Computed values

| Crystal | Symmetry | Functional | Rms displacement along one axis at 0 K (Sr) [Å] | Rms displacement along one axis at 0 K (Zn) [Å] | Rms displacement along one axis at 0 K (P) [Å] | Rms displacement along one axis at 0 K (F) [Å] |
|---|---|---|---|---|---|---|
| SrZnPF | P4/nmm, tetragonal | r2SCAN meta-GGA | 0.042 | 0.047 | 0.051 | 0.061 |